Mo3ZrN4 (P-6m2) | PBEsol | volumetric mass density 8.789 g/cc | mean NN distance 2.142 Å | cell parameter a 2.936 Å | c-axis lattice parameter 11.01 Å | average distance from the Mo site to its 6 nearest neighbors 2.148 Å
Ta3AlC (Pm-3m) | LAK | average volume per atom 16.0 Å^3/atom